Computed values

## MoPBr [R3m]
PBE+D3(BJ) results
unit cell volume (hexagonal axes, Z = 3): 163.4 Å³

## γ-CsPbI3 [Pnma]
HSE06 results
unit cell volume (Z = 4): 949.7 Å³

## Ga2SiS [I-42d]
PET-OMAD-S+D3(BJ) (machine-learned potential) results
unit cell volume (16 atoms): 330.8 Å³
volume per atom: 20.67 Å³

## KSrSb [Pnma]
r²SCAN+rVV10 results
unit cell volume: 470.8 Å³
number of formula units Z: 4
volume per atom: 39.23 Å³

## Hf2MnNi [Fm-3m]
r2SCAN results
unit cell volume (16 atoms): 251.2 Å³

## Sr3Y2Sb4 [P1]
r2SCAN results
unit cell volume (27 atoms): 898.3 Å³
volume per atom: 33.27 Å³

## Li2CuF5 [C2/c]
r2SCAN results
unit cell volume (Z = 4): 337.3 Å³

## cubic ZrN
PBEsol results
unit cell volume: 94.27 Å³
number of atoms in the cell: 8

## MnCoPd2Ni8 [I4mm]
r2SCAN results
unit cell volume: 279.2 Å³
number of formula units Z: 2

## HfSi2O6 [C2]
PBE results
unit cell volume (18 atoms): 291.6 Å³

## γ-NaFeO2
r²SCAN+U results
unit cell volume: 222.2 Å³
number of formula units Z: 4

## Ca3Ir2Ge4 [C2/m]
PBEsol results
unit cell volume (18 atoms): 363.2 Å³

## MoO3 [P2_1/c]
r²SCAN+U+rVV10 results
unit cell volume: 201.8 Å³
number of formula units Z: 4

## filled skutterudite CeFe4P12 [Im-3]
PET-OMat-S (machine-learned potential) results
unit cell volume: 471.9 Å³
number of atoms in the cell: 34

## GaSnSb [P-3m1]
r²SCAN+SOC results
unit cell volume (Z = 2): 187.8 Å³
volume per atom: 31.29 Å³

## Ti3Co2Ni [C2/c]
r2SCAN results
unit cell volume (24 atoms): 317.6 Å³

## C17H18N2O2 [P-1]
r²SCAN+rVV10 results
unit cell volume: 690.3 Å³
number of atoms in the cell: 78

## CsFeSiO4 [F-43m]
r²SCAN+U results
unit cell volume: 518.0 Å³
number of formula units Z: 4

## Na3LiBe2F8 [C2/m]
r2SCAN results
unit cell volume: 302.4 Å³
number of formula units Z: 2
volume per atom: 10.80 Å³

## CuNi [P4/nmm]
PBE results
unit cell volume: 45.59 Å³
number of formula units Z: 2

## SnF4 [I4/mmm]
RPBE results
remark: it relaxed far from the starting structure
unit cell volume: 192.7 Å³
number of atoms in the cell: 10

## SnGe7 [P3m1]
PBE results
unit cell volume: 203.2 Å³
number of formula units Z: 1

## Mg2Mn2SeTe3 [P-4m2]
PBEsol results
remark: not the ground state
unit cell volume: 241.8 Å³
number of formula units Z: 1

## LaAgOTe [P3m1]
r²SCAN+D3(BJ)-ATM results
unit cell volume (4 atoms): 102.9 Å³